DFT results

r2SCAN+U run on tetragonal K₄Mn₃F₁₀ (space group No. 139) finished: electron density of states mass = 0.54 m_e, effective density of conduction states at 300 K = 1e+19 per cm³, distance to the next conduction band of its spin = 0.54 eV, hole mass = 35 m_e, hole density of states mass = 16 m_e, effective density of valence states at 300 K = 1.6e+21 per cm³
r2SCAN run on CoS (space group P63/m) (remark: The state that began with all its spins parallel has moments of quite other sizes, and lies 33 meV per spin above this order in r2SCAN, which is far less than in the model. So its spins don't follow the model, and none of these values can be relied on) finished: Neel temperature = 397 K, mean field temperature = 571 K, Curie Weiss temperature = -829 K, magnon bandwidth = 203 meV, fastest magnon speed = 73 km/s [experiment: CoS (P63/mmc): Néel temperature 358 K, Curie-Weiss temperature -645 K]